According to DFT-r2SCAN, BaHfNiS3 (space group Cmcm, No. 63) has an elastic stiffness constant C44 of 32.1 GPa, an elastic stiffness constant C55 of 35.6 GPa and an elastic stiffness constant C66 of 47.7 GPa.